Within r2SCAN+rVV10 shifted to the HSE06 gap, tetragonal AgTe2Tm (remark: 4f levels left out) is found to have a calculated optical absorption onset relative to E$_g$ of 0.56 eV, a photon energy hν at the 10 per micron onset of direct absorption of 2.59 eV, an absorption coefficient at 589 nm from direct transitions of 2.5 per μm and a limiting efficiency of a 0.5-micrometre-thick solar cell based on the direct absorption spectrum of 18.4 %. Within r2SCAN shifted to the HSE06 gap, monoclinic Cr$_2$OSe (P2$_1$/m) is found to have a calculated optical absorption onset relative to E$_g$ of 0.22 eV, a photon energy hν at the 10 per micron onset of direct absorption of 2.21 eV, an absorption coefficient at 589 nm from direct transitions of 8.4 per μm and a limiting efficiency of a 0.5-micrometre-thick solar cell based on the direct absorption spectrum of 19.4 %. Within r2SCAN+U shifted to the HSE06 gap, rhombohedral WSb$_3$P$_6$O$_{24}$ (R3) is found to have a calculated optical absorption onset relative to E$_g$ of 0.49 eV, a photon energy hν at the 10 per micron onset of direct absorption of 1.71 eV, an absorption coefficient at 589 nm from direct transitions of 0.14 per μm and a limiting efficiency of a 0.5-micrometre-thick solar cell based on the direct absorption spectrum of 10.6 %. In2Te2S (C2/m) was studied in r2SCAN+rVV10 shifted to the HSE06 gap, where its calculated optical absorption onset relative to E$_g$ equals 0.31 eV, its photon energy hν at the 10 per micron onset of direct absorption equals 2.83 eV, its absorption coefficient at 589 nm from direct transitions equals 0.50 per μm and its limiting efficiency of a 0.5-micrometre-thick solar cell based on the direct absorption spectrum equals 16.3 %.